DFT results

Task: estimate the r²SCAN result for monoclinic In2Ga3Sn (No. 15).
Answer: average net Bader charge per In atom 0.17 e, average net Bader charge per Ga atom -0.12 e and average net Bader charge per Sn atom 0.01 e

Task: estimate the r²SCAN result for monoclinic Sc4SiTe2Se (No. 10).
Answer: average net Bader charge per Sc atom 1.58 e, average net Bader charge per Si atom -2.09 e, average net Bader charge per Te atom -1.34 e and average net Bader charge per Se atom -1.54 e

Q: What does r2SCAN+rVV10 give for monoclinic V2S9 (No. 15)?
A: The average net Bader charge per V atom is 1.49 e and the average net Bader charge per S atom is -0.33 e.

Task: estimate the r²SCAN result for orthorhombic Y2Zn3 (No. 43).
Answer: average net Bader charge per Y atom 1.52 e and average net Bader charge per Zn atom -1.01 e

Task: estimate the r²SCAN result for NbRhGa (P-6m2).
Answer: average net Bader charge per Nb atom 1.12 e, average net Bader charge per Rh atom -1.03 e and average net Bader charge per Ga atom -0.08 e

Task: estimate the r²SCAN result for orthorhombic La2PdAg3 (No. 25).
Answer: average net Bader charge per La atom 1.51 e, average net Bader charge per Pd atom -1.01 e and average net Bader charge per Ag atom -0.67 e

Q: What does r²SCAN give for orthorhombic La5MgZn6 (No. 71)?
A: The average net Bader charge per La atom is 1.11 e, the average net Bader charge per Mg atom is 1.42 e and the average net Bader charge per Zn atom is -1.16 e.

Task: estimate the r²SCAN result for rhombohedral NaRaSc(BO3)2 (No. 148).
Answer: average net Bader charge per Na atom 0.89 e, average net Bader charge per Ra atom 1.67 e, average net Bader charge per Sc atom 2.16 e, average net Bader charge per B atom 2.40 e and average net Bader charge per O atom -1.59 e